First-principles data

When Ba2MgCdZn2Se6 (C2/m) is calculated with r²SCAN, the static dielectric constant is 15.3.
We ran r2SCAN and HSE06 on MoGdO4Cl (C2/m, No. 12) and found that its static dielectric constant is 9.2.
When Nb2BiCsO7 (Pmc2_1, No. 26) is calculated with r²SCAN, the static dielectric constant is 24.7.
We ran r2SCAN and HSE06 on CuPr2O4 (Cmce, No. 64) and found that its static dielectric constant is 44.5.
We ran PBEsol on Zn3Te2O (Cmc2_1, No. 36) (remark: doubtful) and found that its static dielectric constant is 14.3.
We ran r²SCAN on SrBi2ZrO6 (R3) (at 4 GPa) and found that its static dielectric constant is 35.5.
We ran r2SCAN and r2SCAN+rVV10 on C11H10Cl2N4OZn (Fdd2, No. 43) and found that its static dielectric constant is 3.9.
When SbAsO4 (P2_1/m, No. 11) is calculated with r2SCAN and r2SCAN+rVV10, the static dielectric constant is 16.5.
When Li3H3I2ClBr3 (Cm, No. 8) ((001) biaxial strain, ε = -0.5%) is calculated with PBEsol, the static dielectric constant is 6.2.
When Ca2Nb2O7 (C2/m) is calculated with r²SCAN, the static dielectric constant is 11.0. Measurements on Ca2Nb2O7 (P21) find a static permittivity of 45 (298 K, approximate, at 50 MHz).
We ran r²SCAN on olivine-type ZnLi2Cl4 and found that its static dielectric constant is 8.2.
We ran r²SCAN on DySeO3Cl (Pnma, No. 62) and found that its static dielectric constant is 8.3.
When Rb3PtH5 (P4/mbm) is calculated with r²SCAN, the static dielectric constant is 8.8.
When RhAsP (P21/c) is calculated with r²SCAN, the static dielectric constant is 28.1.
We ran r²SCAN on TiHfCa2O6 (P2_1/c, No. 14) and found that its static dielectric constant is 49.7.
When NbGaBa2O6 (Fm-3m, No. 225) (+3% biaxial strain in (111), no Poisson relaxation) is calculated with PBEsol, the static dielectric constant is 66.1.